| Formula | Symmetry | Functional | Remark | Result |
|---|---|---|---|---|
| Re1 S3 Se1 W1 | P3m1 | DFT-LDA | - | total magnetic moment per formula unit 0.41 μB |
| Ba1 Cu1 F1 Te1 | P2_1/m | r2SCAN+rVV10 | - | total magnetic moment 0.00 μB/formula unit |
| Sm6O6TeS2 | P-31m | GGA-PBEsol | another spin order may be lower | net magnetic moment per formula unit 30.0 μB |
| Fe1 O4 V2 | I4_1/a | r2SCAN+U | - | net magnetic moment per formula unit 0.00 μB |
| Pb5Bi2Te8 | P-3m1 | HSE | - | net moment 0.00 μB/formula unit |
| Cd1 Hg2 Se3 | Imm2 | r2SCAN+rVV10 | - | total spin moment 0.00 μB per formula unit |
| Cr1 F4 In1 | P-43m | GGA-PBE | another spin order may be lower | net moment per formula unit 3.0 μB |
| B20 manganese monosilicide | P2_13 | WC | - | total spin moment 0.85 μB per formula unit |
| FeMo6Se8 | P1 | r²SCAN | - | magnetic moment 0.00 μB/formula unit |
| Al3 As4 Ga1 | I-42m | r2SCAN+rVV10 | - | magnetic moment 0.00 μB/formula unit |
| Be2 F7 Sb1 | C2/m | r²SCAN | - | net magnetic moment 0.00 μB/formula unit |
| Ba2 Cd3 Mg1 Sb4 | P3m1 | GGA-PBE | - | total spin moment 0.00 μB per formula unit |